DFT results

Calculations on Fe3CuO (space group Pm-3m) with PBEsol yield a unit cell volume (Z = 1) of 53.10 Å³.

Calculations on MoW3 (space group P2/m, no. 10) with EAM (force field) yield a cell volume V of 63.49 Å³ and a number of atoms in the cell of 4.